DFT results

Compound & Symmetry & Method & Result \\
\hline
Ag2CuSc3 & P4/mmm, tetragonal & r²SCAN & unscreened free-carrier plasma energy ħω_p 4.96 eV; lowest principal unscreened plasma frequency 4.89 eV; position of the lowest plasmon resonance 11.56 eV; plasmonic quality factor −ε_1/ε_2 at 633 nm 0.36; solar-weighted absorptance of an optically thick sample 41 %; visible light transmission (VLT) through a 10 nm film 53 % \\
high-temperature tetragonal NbO5P & - & HSE06 & computed minimum direct band gap 5.28 eV; computed band gap in the presence of spin-orbit coupling 4.99 eV; mass per unit volume 3.95 g/cm3; energy above the lowest-energy combination of other phases 22 meV/atom \\